HSE12s+SOC predicts that fergusonite lutetium orthoniobate (ε_[010] = -1%, uniaxial) has a computed energy band gap of 5.59 eV.